Calculated properties

When Nb10MoWSn4 in I-42m, no. 121 is calculated with WC (remark: doubtful: it includes the strain energy of another functional's geometry), the ΔE_mix vs. P-4m2 Nb5MoSn2 and P-4m2 Nb5WSn2 is -0.170 meV per atom.